Computed values

Calculations on conduction electrons in downeyite (selenium(IV) oxide) with r2SCAN + spin-orbit coupling yield a thermoelectric power (TEP) at 300 K with doping of 1e+18 per cubic centimetre of -567 μV/K, a thermoelectric power (TEP) at 300 K with doping of 1e+19 per cubic centimetre of -370 μV/K, a thermoelectric power (TEP) at 300 K with doping of 1e+20 per cubic centimetre of -189 μV/K and a thermoelectric power (TEP) at 300 K with doping of 1e+21 per cubic centimetre of -55 μV/K.
With HISS, we obtain for Co1 O5 Sr1 Te1 in C2/c, monoclinic a total magnetic moment per atom of 0.4 Bohr magnetons per atom.
With r2SCAN+DMFT at 600 K with a fixed double counting, paramagnetic, we obtain for Mn16Be8AlSi23 in P4mm (double counting: fixed, bands: r2scan, kelvin: 600) an Eg (DMFT, paramagnetic) of 0.0 eV, a m*/m_band (DMFT) of 1.26, a DMFT-calculated electronic heat capacity coefficient per f.u. of 45.8 mJ/(mol K²), a DMFT long-time local moment along one axis in the paramagnetic state, maximum over sites of 0.17 μ_B and a max. local √⟨m_z²⟩ (DMFT) of 1.68 μ_B.
Calculations on Ge1 Pt1 Te1 in Pca21, orthorhombic with r2SCAN yield a theoretical lowest direct energy gap with spin–orbit effects of 0.54 eV.